Computed values

When hexagonal Ti3C2Sb (P63/mmc) is calculated with r2SCAN, the ωp is 4.61 eV, the rms Fermi velocity ⟨v_F²⟩^(1/2) is 5.25 ×10⁵ m/s, the λ × ρ0 is 13.3 ×10⁻¹⁶ Ω m², the min. plasma freq. is 2.71 eV, the max. plasma freq. is 5.31 eV and the product of resistivity and electron mean free path along the most favourable axis is 10.1 ×10⁻¹⁶ Ω m².
We ran r2SCAN on monoclinic Ni8Rh2Ge (C2/m) and found that its Fermi-level density of states is 1.03 per eV per atom.
We ran r2SCAN on tetragonal La2Cu2S5 (P42/m) and found that its bulk modulus B0 is 72 GPa.
We ran r2SCAN+U on Na2UBr6 (P-3m1) and found that its elastic tensor component C11 is 26.1 GPa, its elastic tensor component C12 is 10.0 GPa, its elastic tensor component C13 is 10.4 GPa, its elastic tensor component C33 is 22.0 GPa, its elastic tensor component C44 is 8.0 GPa and its elastic tensor component C14 is -1.4 GPa.